DFT results

Calculations on AgAlTeSe in Cc, #9 with r2SCAN+SOC yield a undoped conductivity over relaxation time (best conducting, 900 K) of 0.00021 ×10¹⁸ per Ω m s, a undoped conductivity over relaxation time (second, 900 K) of 0.00020 ×10¹⁸ per Ω m s and a undoped conductivity over relaxation time (third, 900 K) of 0.00020 ×10¹⁸ per Ω m s.